| Formula | Symmetry | Method | Result |
|---|---|---|---|
| SnGe$_{2}$N$_{4}$ | R$\bar{3}$m, rhombohedral | HSE06+D3 | unit cell volume (hexagonal axes, Z = 3) 240.2 Å³; volume per atom 11.44 Å³ |
| kesterite copper zinc silicon sulfide | I$\bar{4}$, tetragonal | r2SCAN | volume of the conventional unit cell (16 atoms) 286.7 Å³; volume per atom 17.92 Å³ |